Simulation summary

When AlB3N3P [Cm, monoclinic] is calculated with GFN1-xTB (tight binding), the conventional cell volume is 164.6 Å³ and the number of atoms in the cell is 16. When AgSb2 [P21/c, monoclinic] is calculated with PBE+D4, the unit-cell volume is 353.2 Å³ and the number of formula units Z is 4.